Within r²SCAN, Fe2TaSi in Fm-3m is found to have a unit cell volume (16 atoms) of 198.6 Å³ and a volume per atom of 12.41 Å³.
O4SiSn in F-43m, no. 216 was studied in GGA-PBEsol, where its unit cell volume (24 atoms) equals 537.8 Å³.
face-centered cubic titanium was studied in WC, where its unit cell volume (4 atoms) equals 66.90 Å³.
Ni34O40Ti3 in I4/mmm, no. 139 was studied in r²SCAN+U, where its unit cell volume equals 1466 Å³ and its number of atoms in the cell equals 154.